First-principles data

We ran DFT (r2SCAN) on Y₂Re₃Si₅ [#128] and found that its modulus of rigidity (G) is 96.1 GPa, its elastic modulus is 243 GPa, its Poisson ratio (ν) is 0.27, its ρ is 8.80 g/cc, its bulk modulus of elasticity is 172 GPa and its elastic anisotropy (universal index) is 0.14. When Hf₃Co₈Cu [#160] is calculated with DFT (r2SCAN), the modulus of rigidity (G) is 45 GPa. We ran DFT (r2SCAN) on ZnNi₆O₈ [#225] and found that its modulus of rigidity (G) is 25 GPa and its elastic modulus is 72 GPa. When Rb2Mn3Se4 [Ibam] is calculated with r2SCAN+rVV10, the modulus of rigidity (G) is 15.9 GPa, the elastic modulus is 40.2 GPa, the Poisson ratio (ν) is 0.26, the ρ is 4.44 g/cc, the bulk modulus of elasticity is 27.9 GPa and the elastic anisotropy (universal index) is 0.09. When C₁₂H₂₂ClNO₄ [#4] is calculated with r2SCAN+rVV10, the modulus of rigidity (G) is 6.7 GPa, the elastic modulus is 17.6 GPa, the Poisson ratio (ν) is 0.30, the ρ is 1.44 g/cc, the bulk modulus of elasticity is 14.7 GPa and the elastic anisotropy (universal index) is 0.59. We ran r2SCAN+rVV10 on BaCuSb [#109] and found that its modulus of rigidity (G) is 31.9 GPa, its elastic modulus is 79.1 GPa, its Poisson ratio (ν) is 0.24, its ρ is 6.27 g/cc, its bulk modulus of elasticity is 50.9 GPa and its elastic anisotropy (universal index) is 0.05. We ran DFT (r2SCAN) on Y₂CSe [#166] and found that its modulus of rigidity (G) is 73 GPa and its elastic modulus is 178 GPa. We ran DFT (r2SCAN) on PtAuIn₄ [#123] and found that its modulus of rigidity (G) is 28.9 GPa, its elastic modulus is 78.2 GPa, its Poisson ratio (ν) is 0.35, its ρ is 10.4 g/cc, its bulk modulus of elasticity is 89.5 GPa and its elastic anisotropy (universal index) is 0.07. When MnNiRuZn [P4mm] is calculated with DFT (r2SCAN), the modulus of rigidity (G) is 82.8 GPa, the elastic modulus is 215 GPa, the Poisson ratio (ν) is 0.30, the ρ is 9.22 g/cc, the bulk modulus of elasticity is 176 GPa and the elastic anisotropy (universal index) is 1.5. When MgNb4VO12 [P1] is calculated with r2SCAN+U, the modulus of rigidity (G) is 52.0 GPa, the elastic modulus is 136 GPa, the Poisson ratio (ν) is 0.30, the ρ is 4.80 g/cc, the bulk modulus of elasticity is 115 GPa and the elastic anisotropy (universal index) is 0.59. We ran DFT (r2SCAN) on Co₇Ni [#225] and found that its modulus of rigidity (G) is 91.7 GPa, its elastic modulus is 240 GPa, its Poisson ratio (ν) is 0.31, its ρ is 9.09 g/cc, its bulk modulus of elasticity is 211 GPa and its elastic anisotropy (universal index) is 2.3. We ran DFT (r2SCAN) on MoPt₁₂In₃ [#123] and found that its modulus of rigidity (G) is 77.7 GPa, its elastic modulus is 209 GPa, its Poisson ratio (ν) is 0.35, its ρ is 18.1 g/cc, its bulk modulus of elasticity is 230 GPa and its elastic anisotropy (universal index) is 0.25. When Sr₄Ga(CN₂)N₃ [#14] is calculated with DFT (r2SCAN), the modulus of rigidity (G) is 38.4 GPa, the elastic modulus is 96.2 GPa, the Poisson ratio (ν) is 0.25, the ρ is 4.52 g/cc, the bulk modulus of elasticity is 60.1 GPa and the elastic anisotropy (universal index) is 0.81. Experimentally, Sr4Ga(CN2)N3 (monoclinic) has a density of 4.532 g/cm³ (150 K, calculated from X-ray cell). We ran r2SCAN+rVV10 on C₆H₁₅Cl₃N₃Sc [#11] and found that its modulus of rigidity (G) is 4.1 GPa, its elastic modulus is 10.7 GPa, its Poisson ratio (ν) is 0.32, its ρ is 1.52 g/cc, its bulk modulus of elasticity is 9.8 GPa and its elastic anisotropy (universal index) is 6.0. We ran DFT (r2SCAN) on TiW [Cmmm] and found that its modulus of rigidity (G) is 54.8 GPa, its elastic modulus is 151 GPa, its Poisson ratio (ν) is 0.37, its ρ is 12 g/cc, its bulk modulus of elasticity is 196 GPa and its elastic anisotropy (universal index) is 0.63. We ran DFT (r2SCAN) on Zr₃Ir₇Si₄ [#12] and found that its modulus of rigidity (G) is 120 GPa, its elastic modulus is 310 GPa, its Poisson ratio (ν) is 0.29, its ρ is 13.4 g/cc, its bulk modulus of elasticity is 249 GPa and its elastic anisotropy (universal index) is 0.17.